Computed values

Calculations on YCu3Sc2S6 (R3) with r2SCAN yield a shear modulus of 40 GPa and an elastic modulus (E) of 103 GPa.